Simulation summary

Cu2Ta4O11 (C2/c, monoclinic) by r2SCAN => elastic stiffness C46 -12.9 GPa
InAlS2 (C2/c, monoclinic) by r2SCAN+rVV10 => elastic stiffness C11 62.8 GPa, elastic stiffness C12 13.9 GPa, elastic stiffness C13 31.3 GPa, elastic stiffness C22 38.2 GPa, elastic stiffness C23 13.1 GPa, elastic stiffness C33 60.1 GPa
Ag3O2(CO3)2 (P21/c, monoclinic) by r2SCAN => elastic stiffness C44 25.6 GPa, elastic stiffness C55 22.8 GPa, elastic stiffness C66 18.9 GPa, elastic stiffness C15 12.0 GPa, elastic stiffness C25 8.0 GPa, elastic stiffness C35 4.8 GPa
BaGaSi (P63/mmc, hexagonal) by r2SCAN => elastic stiffness C11 125 GPa, elastic stiffness C12 27.0 GPa, elastic stiffness C13 23.9 GPa, elastic stiffness C33 92.5 GPa, elastic stiffness C44 40.6 GPa
Zr3Pt4 (R-3, rhombohedral) by r2SCAN => elastic stiffness C11 228 GPa, elastic stiffness C12 172 GPa, elastic stiffness C13 152 GPa, elastic stiffness C33 293 GPa, elastic stiffness C44 41.9 GPa, elastic stiffness C14 0.8 GPa
KOH·H2O (P21/c, monoclinic) by r2SCAN => elastic stiffness C11 49.8 GPa, elastic stiffness C12 14.7 GPa, elastic stiffness C13 22.2 GPa, elastic stiffness C22 49.6 GPa, elastic stiffness C23 13.5 GPa, elastic stiffness C33 52.8 GPa
NiCoMnF6 (P42nm) by r2SCAN+U => elastic stiffness C11 127 GPa, elastic stiffness C12 106 GPa, elastic stiffness C13 89.0 GPa, elastic stiffness C33 194 GPa, elastic stiffness C44 35.6 GPa, elastic stiffness C66 88.2 GPa
C10H12O4 (P-1, triclinic) by r2SCAN+rVV10 => elastic stiffness C45 1.3 GPa, elastic stiffness C46 1.8 GPa, elastic stiffness C56 1.3 GPa
Na2SeO4 (Fddd, orthorhombic) by r2SCAN => elastic stiffness C44 12.5 GPa, elastic stiffness C55 23.3 GPa, elastic stiffness C66 21.7 GPa
Nb2Mn3Rh (P63/mmc, hexagonal) by r2SCAN => elastic stiffness C11 259 GPa, elastic stiffness C12 82.1 GPa, elastic stiffness C13 90.7 GPa, elastic stiffness C33 316 GPa, elastic stiffness C44 98.4 GPa
Zn6VO4(PO4)3 (P1, triclinic) by r2SCAN => elastic stiffness C45 -0.5 GPa, elastic stiffness C46 -0.4 GPa, elastic stiffness C56 -7.4 GPa
RbMnP2O7 (P21/c, monoclinic) by r2SCAN+U => elastic stiffness C44 26.0 GPa, elastic stiffness C55 30.6 GPa, elastic stiffness C66 54.2 GPa, elastic stiffness C15 -2.0 GPa, elastic stiffness C25 2.8 GPa, elastic stiffness C35 1.8 GPa